Calculated properties

WCu3 in Immm; TM; unit cell volume 99.82 Å³; number of atoms in the cell 8; volume per atom 12.48 Å³